DFT results

tetragonal Pt₃ThGe in P4mm, No. 99 by r2SCAN -> cell volume V 95.65 Å³, number of formula units Z 1
MoPt3 in Pm-3m by PBEsol -> unit cell volume (4 atoms) 60.35 Å³